r2SCAN gives B2 N2 Se1 in P2, no. 3 a net magnetic moment of 0.00 μB per formula unit. r2SCAN gives Y3Fe in Cmcm a magnetic moment of 0.00 μB per formula unit.